Q: What does PBE0 give for the hydrogen interstitial complexed with zirconium on the hafnium site in monoclinic HfO₂ (space group P2₁/c, No. 14)?
A: The (+/−) level relative to the valence band maximum is 4.41 eV.

Q: What does PET-MAD-S 1.6 (machine-learned potential) give for PdSnF₆ (space group R3̄, No. 148)?
A: The atomic volume is 14 Å3/atom.

Task: estimate the r2SCAN+rVV10 result for NaPbInTe₃ (space group P2₁/m, No. 11).
Answer: Pb 6s electron count per atom (filled states) 1.9, VBM-referenced center of mass of the occupied Pb 6s partial DOS -7.29 eV, Pb 6p electron count per atom (filled states) 1.8, In 5s electron count per atom (filled states) 1.1, VBM-referenced center of mass of the occupied In 5s partial DOS -6.18 eV and In 5p electron count per atom (filled states) 1.7

Q: What does rev-vdW-DF2 give for an atomically thin sheet of TaS₂?
A: The average DOS within approximately ±0.2 eV of the Fermi level is 0.798 states/eV per atom.

Q: What does r2SCAN with HSE06's shift give for amorphous Sb28Ge21Si6Te45 (remark: a learned potential made the glass; this method failed a lab check: Tauc gap, between like materials)?
A: The calculated Tauc band gap is 0.580 eV.

Task: estimate the r2SCAN+rVV10 result for ordered BaHf₀.₅Zr₀.₅S₃ (space group Fm3̄m, No. 225).
Answer: modulus of elasticity in shear 46.2 GPa, modulus of elasticity in tension 117 GPa, Poisson ratio 0.26, calculated density 4.91 g/cm^3, bulk modulus −V(∂P/∂V) 81.9 GPa and universal anisotropy index A^U 0.37

Q: What does HSE06 give for chlorine on the oxygen site in non-crystalline LaAlO (atomic ratio La:Al:O = 20:20:60) (⟨…⟩ over sites) (remark: this method missed its lab check; a learned potential made the glass; only 1 of 6 sites gave a value)?
A: The vertical charge transition level above the VBM, charge 0 to -1 is 5.46 eV and the unrelaxed charge transition level, energy below E_CBM, 0 → -1 in the 0 geometry is -0.26 eV.

Q: What does HSE12 give for ordered PdAl₀.₅Ga₀.₅ (space group P4/mmm, No. 123)?
A: The B0 is 165 GPa.

Experimentally, CdGeP2 (chalcopyrite, I-42d) has a density of 4.48 g/cm³.
Q: What does PBEsol give for CdGeP₂ (space group Amm2, No. 38)?
A: The calculated density is 4.526 g/cm^3, the ⟨dNN⟩ is 2.375 Å, the unit cell dimension a is 8.016 Å, the b-axis length is 7.951 Å and the c is 11.38 Å.

Task: estimate the r2SCAN+rVV10 result for NbRh2Al (space group P4/mmm).
Answer: atomic volume 14 Å3/atom

Q: What does r2SCAN+rVV10 with HSE06 band edges give for MoSe2 on MoTe2?
A: The conduction band step from MoTe₂ to MoSe₂ is -0.0442 eV.

Task: estimate the PBEsol result for ordered In₀.₅Ga₀.₅As₀.₂₅P₀.₇₅ (space group P3m1, No. 156) (at the lattice parameters of In₂Al₂AsP₃).
Answer: lowest Γ-point phonon frequency excluding acoustic modes (imaginary reported as negative) 41.13 1/cm

Task: estimate the r2SCAN result for perovskite-type TbRh₃B.
Answer: NN Rh–B separation 2.09 Å and NN Tb–Rh separation 2.95 Å

Q: What does HSE06+SOC give for free holes in Sr₃Se₂S (space group P3̄m1, No. 164)?
A: The 600 K Seebeck coefficient when doped to 1e+18 carriers per cubic centimeter is 592 μV K⁻¹, the 600 K Seebeck coefficient when doped to 1e+19 carriers per cubic centimeter is 395 μV K⁻¹, the 600 K Seebeck coefficient when doped to 1e+20 carriers per cubic centimeter is 210 μV K⁻¹ and the 600 K Seebeck coefficient when doped to 1e+21 carriers per cubic centimeter is 69 μV K⁻¹.

Q: What does r2SCAN give for Cd₅(BO₃)₃Cl (space group Cm, No. 8)?
A: The formation energy is -1.9 eV/atom.

Q: What does r2SCAN give for LiZn₂GaSe₄ (space group I4̄2m, No. 121)?
A: The calculated bandgap energy is 2.2 eV.

Task: estimate the r2SCAN result for Ti5Ru (space group Cmmm).
Answer: atomic volume 16 Å3/atom

Task: estimate the r2SCAN+rVV10 shifted to the HSE06 gap result for W₃Te₂S₄ (space group P3m1, No. 156).
Answer: calculated offset of the absorption onset above the band gap 0.97 eV, direct absorption edge (α = 10 μm⁻¹) 1.65 eV, coefficient of direct absorption for 589 nm light 21 per μm and maximum theoretical PV efficiency for a 0.5-micrometer-thick absorber (direct absorption only) 0.5 %

Task: estimate the HSE06 result for nitrogen on the sulfur site in LaInS₃ (space group Pnma, No. 62) (Wyckoff site 4c, atomic coordinates 0.48, 0.25, 0.12).
Answer: (+/−) level relative to the valence band maximum 0.90 eV and (+/−) level's depth below the conduction band minimum 0.89 eV

Q: What does r2SCAN give for Ca2Gd2O5 (space group Pbam)?
A: The calculated density is 5.98 g/cm^3, the energy above the convex hull of competing phases is 68 meV per atom and the cohesive energy Ec is 6.36 eV/atom.

Q: What does HSE06 give for Ba₂SrSbO₆ (space group R3̄, No. 148)?
A: The calculated minimum direct band gap is 0.55 eV.

Q: What does r2SCAN give for CdS (space group P63mc)?
A: The VBM shift per unit temperature at 300 K excluding lattice expansion is 0.21 meV/K, the ZPR_v at fixed lattice constants is 51 meV and the fixed-lattice ΔE_VBM(300 K) is 97 meV.

Q: What does r2SCAN+rVV10 give for Er6CoBr10 (space group P-1)?
A: The Pugh's ratio B/G is 1.54, the longitudinal speed of sound is 2.75 km/s, the speed of sound (transverse waves) is 1.62 km/s, the average elastic wave velocity vm is 1.80 km/s, the Debye temperature is 174 K and the theoretical minimum κL is 0.35 W/mK.

Q: What does r2SCAN give for Sr₁₁In₃Al₄ (space group Fm3̄m, No. 225)?
A: The EFG asymmetry parameter η at the In site is 0.00, the main component Vzz of the EFG tensor at Al is -1.58 ×10²¹ V/m² and the EFG asymmetry parameter η at the Al site is 0.00.